Calculated properties

r2SCAN gives B4 Rh4 Sc1 [P4<sub>2</sub>/nmc, no. 137] a V<sub>zz</sub> at the B nucleus of -0.44 ×10²¹ V/m², an EFG asymmetry parameter η at the B site of 0.54, an absolute value of the nuclear quadrupole coupling constant of boron of 0.437 MHz and a max. NQR freq. (B) of 0.229 MHz.
r2SCAN+U predicts that Cr1 O6 Ti1 V2 [R3, no. 146] has a V<sub>zz</sub> at the Cr nucleus of -0.47 ×10²¹ V/m², an EFG asymmetry parameter η at the Cr site of 0.00, an absolute value of the nuclear quadrupole coupling constant of chromium of 1.72 MHz, a max. NQR freq. (Cr) of 0.859 MHz, a V<sub>zz</sub> at the Ti nucleus of 0.26 ×10²¹ V/m² and an EFG asymmetry parameter η at the Ti site of 0.00.
r2SCAN gives TiPd2Au2 [P21/m] a V<sub>zz</sub> at the Ti nucleus of -0.77 ×10²¹ V/m², an EFG asymmetry parameter η at the Ti site of 0.41, an absolute value of the nuclear quadrupole coupling constant of titanium of 4.62 MHz and a max. NQR freq. (Ti) of 0.972 MHz.
r2SCAN gives Ag1 La1 Pt1 [Pnma, no. 62] a V<sub>zz</sub> at the La nucleus of -4.53 ×10²¹ V/m², an EFG asymmetry parameter η at the La site of 0.57, an absolute value of the nuclear quadrupole coupling constant of lanthanum of 22.6 MHz, a max. NQR freq. (La) of 4.67 MHz and a V<sub>zz</sub> at the Ag nucleus of -2.47 ×10²¹ V/m².
r2SCAN gives Cu1 Pd1 Sc1 [I4mm, no. 107] a V<sub>zz</sub> at the Sc nucleus of 0.26 ×10²¹ V/m², an EFG asymmetry parameter η at the Sc site of 0.00, an absolute value of the nuclear quadrupole coupling constant of scandium of 1.40 MHz, a max. NQR freq. (Sc) of 0.301 MHz, a V<sub>zz</sub> at the Pd nucleus of -4.13 ×10²¹ V/m² and an EFG asymmetry parameter η at the Pd site of 0.00.
r2SCAN+rVV10 predicts that Li3 Te8 Ti1 Y3 [R-3m, no. 166] has a V<sub>zz</sub> at the Ti nucleus of -1.00 ×10²¹ V/m², an EFG asymmetry parameter η at the Ti site of 0.00, an absolute value of the nuclear quadrupole coupling constant of titanium of 6.00 MHz and a max. NQR freq. (Ti) of 1.29 MHz.
r2SCAN+rVV10 gives Au1 Br4 Cs1 [C2/c, no. 15] a V<sub>zz</sub> at the Cs nucleus of 3.02 ×10²¹ V/m², an EFG asymmetry parameter η at the Cs site of 0.37, an absolute value of the nuclear quadrupole coupling constant of cesium of 0.251 MHz and a max. NQR freq. (Cs) of 0.053 MHz.
r2SCAN predicts that Mg2 Rh2 Zr1 [Cmmm, no. 65] has a V<sub>zz</sub> at the Mg nucleus of -0.67 ×10²¹ V/m², an EFG asymmetry parameter η at the Mg site of 0.87, an absolute value of the nuclear quadrupole coupling constant of magnesium of 3.24 MHz, a max. NQR freq. (Mg) of 0.877 MHz, a V<sub>zz</sub> at the Zr nucleus of -0.76 ×10²¹ V/m² and an EFG asymmetry parameter η at the Zr site of 0.43.
r2SCAN gives Hf1 Ti2 Zn1 [P4/mmm, no. 123] a V<sub>zz</sub> at the Hf nucleus of 4.05 ×10²¹ V/m², an EFG asymmetry parameter η at the Hf site of 0.00, an absolute value of the nuclear quadrupole coupling constant of hafnium of 330 MHz, a max. NQR freq. (Hf) of 70.8 MHz, a V<sub>zz</sub> at the Ti nucleus of 1.26 ×10²¹ V/m² and an EFG asymmetry parameter η at the Ti site of 0.84.
r2SCAN predicts that Nb1 O12 P4 [C2/c, no. 15] has a V<sub>zz</sub> at the Nb nucleus of 6.27 ×10²¹ V/m², an EFG asymmetry parameter η at the Nb site of 0.05, an absolute value of the nuclear quadrupole coupling constant of niobium of 48.5 MHz and a max. NQR freq. (Nb) of 8.09 MHz.
r2SCAN predicts that Ni1 Np1 S3 Tl1 [P2<sub>1</sub>/m, no. 11] has a V<sub>zz</sub> at the Tl nucleus of -3.35 ×10²¹ V/m², an EFG asymmetry parameter η at the Tl site of 0.57, a V<sub>zz</sub> at the Ni nucleus of -5.40 ×10²¹ V/m², an EFG asymmetry parameter η at the Ni site of 0.45, an absolute value of the nuclear quadrupole coupling constant of nickel of 21.1 MHz and a max. NQR freq. (Ni) of 10.9 MHz.
r2SCAN predicts that Cr1 Sb5 Ti10 [I422, no. 97] has a V<sub>zz</sub> at the Cr nucleus of 2.08 ×10²¹ V/m², an EFG asymmetry parameter η at the Cr site of 0.00, an absolute value of the nuclear quadrupole coupling constant of chromium of 7.56 MHz and a max. NQR freq. (Cr) of 3.78 MHz.
r2SCAN gives Sr2AuGa4Ge3 [P-4m2] a V<sub>zz</sub> at the Sr nucleus of 1.61 ×10²¹ V/m², an EFG asymmetry parameter η at the Sr site of 0.46, an absolute value of the nuclear quadrupole coupling constant of strontium of 11.9 MHz and a max. NQR freq. (Sr) of 1.95 MHz.
r2SCAN gives Ca2 Ge4 Mg1 Ni3 [P-4m2, no. 115] a V<sub>zz</sub> at the Ca nucleus of 1.29 ×10²¹ V/m², an EFG asymmetry parameter η at the Ca site of 0.14, an absolute value of the nuclear quadrupole coupling constant of calcium of 1.28 MHz, a max. NQR freq. (Ca) of 0.273 MHz, a V<sub>zz</sub> at the Mg nucleus of -0.05 ×10²¹ V/m² and an EFG asymmetry parameter η at the Mg site of 0.00.
r2SCAN gives Br2 Cs1 H4 N1 [I4<sub>1</sub>/amd, no. 141] a V<sub>zz</sub> at the Cs nucleus of 4.34 ×10²¹ V/m², an EFG asymmetry parameter η at the Cs site of 0.00, an absolute value of the nuclear quadrupole coupling constant of cesium of 0.360 MHz, a max. NQR freq. (Cs) of 0.077 MHz, a V<sub>zz</sub> at the N nucleus of -0.31 ×10²¹ V/m² and an EFG asymmetry parameter η at the N site of 0.00.
r2SCAN+rVV10 gives Ga1 In1 Mn1 S4 [R3m, no. 160] a V<sub>zz</sub> at the Mn nucleus of 4.86 ×10²¹ V/m², an EFG asymmetry parameter η at the Mn site of 0.17, an absolute value of the nuclear quadrupole coupling constant of manganese of 38.8 MHz, a max. NQR freq. (Mn) of 11.6 MHz, a V<sub>zz</sub> at the In nucleus of 3.11 ×10²¹ V/m² and an EFG asymmetry parameter η at the In site of 0.12.